rock-salt vanadium carbide (Fm-3m) | r2SCAN meta-GGA | unit cell volume 71.16 Å³ | number of atoms in the cell 8
Ga2ScN3 (P3m1) | PET-OMAD-S (machine-learned potential) | unit cell volume (Z = 1) 73.84 Å³ | volume per atom 12.31 Å³
K2MnGe3O8 (R3m) | HSE06 hybrid DFT | unit cell volume (hexagonal axes, Z = 3) 583.8 Å³
Ta2MoAs (P4/nmm) | r2SCAN+rVV10 | unit cell volume (8 atoms) 135.4 Å³